formula & space group & method & result \\
\hline
ordered SrZn$_2$In$_{0.5}$Ga$_{1.5}$ & No. 115 & r²SCAN & energy above hull 25 meV/atom; cohesive energy 2.44 eV/atom; states at Fermi level 0.36 per eV per atom; unenhanced Sommerfeld coefficient 4.20 mJ/(mol K²); density 6.01 g/cm³ \\
VNb$_4$Ta$_3$ & No. 123 & r²SCAN & energy above hull 44 meV/atom; cohesive energy 6.77 eV/atom; states at Fermi level 1.29 per eV per atom; unenhanced Sommerfeld coefficient 24.24 mJ/(mol K²); density 11.37 g/cm³; formation energy with spin-orbit coupling 0.013 eV/atom \\
Al$_3$TiHf$_2$ & No. 194 & r²SCAN & energy above hull 53 meV/atom; cohesive energy 5.12 eV/atom; states at Fermi level 0.66 per eV per atom; unenhanced Sommerfeld coefficient 9.30 mJ/(mol K²); density 7.49 g/cm³; formation energy with spin-orbit coupling -0.423 eV/atom \\
Bi$_6$Au$_2$Pt & No. 162 & r2SCAN+rVV10 & energy above hull 65 meV/atom; cohesive energy 3.25 eV/atom; states at Fermi level 0.45 per eV per atom; unenhanced Sommerfeld coefficient 9.54 mJ/(mol K²); density 12.02 g/cm³; formation energy with spin-orbit coupling 0.013 eV/atom \\
InRuEr$_2$ & No. 123 & r²SCAN & energy above hull 0.0 meV/atom; states at Fermi level 0.36 per eV per atom; unenhanced Sommerfeld coefficient 3.36 mJ/(mol K²); density 10.26 g/cm³ \\
Ru5Ir3 & Pmm2 & r²SCAN & energy above hull 31 meV/atom; cohesive energy 6.63 eV/atom; states at Fermi level 0.80 per eV per atom; unenhanced Sommerfeld coefficient 14.96 mJ/(mol K²); density 16.32 g/cm³; formation energy with spin-orbit coupling -0.027 eV/atom \\
ThCr2Si2-type Ir$_2$YbSi$_2$ & - & r²SCAN & energy above hull 0.0 meV/atom; cohesive energy 6.23 eV/atom; states at Fermi level 0.62 per eV per atom; unenhanced Sommerfeld coefficient 7.25 mJ/(mol K²); density 12.47 g/cm³; formation energy with spin-orbit coupling -1.098 eV/atom \\
BiSc$_4$As$_2$ & No. 63 & r²SCAN & energy above hull 42 meV/atom; cohesive energy 4.61 eV/atom; states at Fermi level 0.60 per eV per atom; unenhanced Sommerfeld coefficient 9.94 mJ/(mol K²); density 5.53 g/cm³; formation energy with spin-orbit coupling -1.154 eV/atom \\